DFT results

MgZnSi₂P₄ in I4̄, no. 82 by DFT-r2SCAN -> density 2.822 g/cm³, mean distance to the nearest neighbour 2.299 Å, lattice constant a 5.520 Å, lattice constant c 10.42 Å, mean distance from Mg to its 4 nearest neighbours 2.495 Å, mean distance from Zn to its 4 nearest neighbours 2.401 Å
Ti₆Sn₂C in P3̄m1, no. 164 by DFT-r2SCAN -> density 6.01 g/cm³, cohesive energy 5.21 eV/atom, states at Fermi level 0.54 per eV per atom